## monoclinic strontium bismuth aluminum oxide Sr<sub>2</sub>BiAlO<sub>6</sub> in P2<sub>1</sub>/c
r2SCAN shifted to the HSE06 gap results
refractive index at 589 nm (along b): 2.16
refractive index at 589 nm (at 5° from c): 2.16
refractive index at 589 nm (nearly perpendicular to the bc plane): 2.17

## triclinic C<sub>7</sub>H<sub>9</sub>LiO<sub>9</sub>S in P-1
r2SCAN+rVV10 results
elastic constant (C44): 21.5 GPa
elastic constant (C55): 5.9 GPa
elastic constant (C66): 5.3 GPa
elastic constant (C14): 7.2 GPa
elastic constant (C15): -2.5 GPa
elastic constant (C16): -2.2 GPa

## (0001)-oriented rhombohedral Fe-Co-Al compound Fe<sub>3</sub>Co<sub>2</sub>Al<sub>3</sub> surface in R3m, outermost layer Al, subsurface Co
DFT (r2SCAN) results
work function: 4.43 eV

## tetragonal Sc-Ti-Co-Pd compound ScTiCoPd<sub>5</sub> in P4/mmm
DFT (r2SCAN) results
volume: 14.8 Å³/atom

## (001)-oriented monoclinic ordered Hf<sub>0.75</sub>Ti<sub>0.25</sub>Si surface in Pm, outermost layer a half-occupied layer of Si, subsurface Si and Hf and, on the other side, outermost layer a half-occupied layer of Si, subsurface Hf, Hf, Si and Si
DFT (r2SCAN) results
mean surface energy: 2.46 J/m²
mean tensile surface stress averaged over directions: 2.3 N/m

## cubic gold sulfide Au<sub>2</sub>S in Pn-3m, free holes
r2SCAN + SOC results
highest power factor over relaxation time (300 K): 2.9 ×10¹⁰ W/(m K² s)
highest power factor over relaxation time (600 K): 12 ×10¹⁰ W/(m K² s)
highest power factor over relaxation time (900 K): 23 ×10¹⁰ W/(m K² s)

## amorphous germanium-selenium-sulfur (49 at.% Ge, 14 at.% Se and 37 at.% S)
DFT (r2SCAN) results
remark: a learned potential made the glass
static dielectric constant: 17.758

## Ag2SnTeS2 in Imm2
r2SCAN + SOC results
remark: The undoped crystal's own electrons and holes change the coefficient by 10 μV/K or more up to 10¹⁹ per cm³ at 600 K and up to 10¹⁹ at 900 K, and the second set's often at heavier doping and lower temperature too. Those values, of which some even have their sign reversed, hang on the gap, and on giving electrons and holes the same relaxation time. r2SCAN usually makes a gap too narrow. HSE06 gives these bands a gap of 0.94 eV
undoped conductivity over relaxation time (a, 300 K): 0.0016 ×10¹⁸ per Ω m s
undoped conductivity over relaxation time (a, 600 K): 0.16 ×10¹⁸ per Ω m s
undoped conductivity over relaxation time (a, 900 K): 0.90 ×10¹⁸ per Ω m s
undoped conductivity over relaxation time (b, 300 K): 0.00060 ×10¹⁸ per Ω m s
undoped conductivity over relaxation time (b, 600 K): 0.059 ×10¹⁸ per Ω m s
undoped conductivity over relaxation time (b, 900 K): 0.31 ×10¹⁸ per Ω m s

## Cu2Cd3Cl8 in C2/m
r2SCAN+rVV10 shifted to the HSE06 gap results
onset of direct absorption at 1 per μm: 3.45 eV
calculated onset above band gap: 0.23 eV
onset of direct absorption at 10 per μm: 4.78 eV
direct absorption at 589 nm: 0.00 per μm
efficiency of an ideal solar cell 0.5 μm thick by direct absorption: 1.4 %

## monoclinic Li<sub>4</sub>Ca<sub>2</sub>MgSi<sub>2</sub>N<sub>6</sub> in C2/m, point defect Pt<sub>Li</sub>, 1 of 12 replaced
r2SCAN+rVV10 results
net spin moment of the cell: 1 μB
largest spin moment on one atom: 0.286 μB

## monoclinic Rb₃Ca₂US₆ in #12
r2SCAN+rVV10 results
energy above hull: 0.0 meV/atom
cohesive energy: 4.54 eV/atom
density: 3.87 g/cm³
formation energy with spin-orbit coupling: -1.936 eV/atom

## monoclinic nickel niobium sulfide NiNb<sub>2</sub>S<sub>6</sub> in C2/m, two-dimensional crystal, N = 2 layers
rVV10 results
cleavage energy: 0.45 J/m2

## orthorhombic scandium hafnium nitride ScHf<sub>2</sub>N in C222<sub>1</sub>
DFT (r2SCAN) results
net moment: 0.00 μB/atom

## orthorhombic Ir-Cu-Zn compound IrCu<sub>2</sub>Zn<sub>8</sub> in Immm
DFT (r2SCAN) results
plasma frequency: 5.59 eV
rms Fermi velocity: 8.18 ×10⁵ m/s
resistivity times mean free path: 13.5 ×10⁻¹⁶ Ω m²
lowest plasma frequency: 4.40 eV
highest plasma frequency: 6.51 eV
resistivity times mean free path along best axis: 10.9 ×10⁻¹⁶ Ω m²

## (100)-oriented orthorhombic RbBaPS<sub>4</sub> surface in Pnma, outermost layer RbS<sub>2</sub>, subsurface Ba
r2SCAN+rVV10 results
surface energy: 0.35 J/m2

## chalcopyrite-type ZnGeP<sub>2</sub>
DFT (r2SCAN) results
calculated smallest direct gap: 1.631 eV
experiment: smallest direct gap = 2.37 eV (chalcopyrite, 298 K)

## rhombohedral RbNdTe₂ in #166, at 300 K
r2SCAN+rVV10 results
lattice thermal conductivity (a): 2.9 W/(m K)
lattice thermal conductivity (b): 2.9 W/(m K)
lattice thermal conductivity (c): 1.9 W/(m K)

## orthorhombic Ni-Au-Zn compound NiAu<sub>6</sub>Zn<sub>5</sub> in Immm
DFT (r2SCAN) results
absorption of a small sphere in water (400 to 700 nm): 19 μm²/μm³
absorption of a small sphere in water (700 to 1350 nm): 2.5 μm²/μm³

## monoclinic Cu<sub>2</sub>CdSiTe<sub>2</sub>S<sub>2</sub> in C2
DFT (r2SCAN) results
isochoric specific heat at 298 K: 0.314 J/(g K)

## triclinic C<sub>22</sub>H<sub>32</sub>CdN<sub>12</sub>O<sub>10</sub> in P-1
hybrid DFT (HSE06) results
calculated least direct gap: 3.85 eV
calculated band gap with spin-orbit coupling: 3.82 eV

## hexagonal zirconium osmium germanide ZrOsGe in P-62m
DFT (r2SCAN) results
energy of formation: -0.69 eV/atom

## bismuthinite (Bi<sub>2</sub>S<sub>3</sub>)
PBE+D3 results
remark: of the electrons alone, at long wavelengths
refractive index: 3.86
birefringence: 0.397

## orthorhombic iridium palladium zinc boride Ir<sub>8</sub>PdZnB<sub>6</sub> in Pmmm
DFT (r2SCAN) results
volume: 11.6 Å³/atom

## monoclinic silver zinc fluoride Ag<sub>2</sub>Zn<sub>3</sub>F<sub>8</sub> in C2/m
r2SCAN + SOC results
valence spin splitting: 0.00 meV
valence spin splitting coefficient α: 0.00 eV Å
conduction spin splitting: 0.00 meV
conduction spin splitting coefficient α: 0.00 eV Å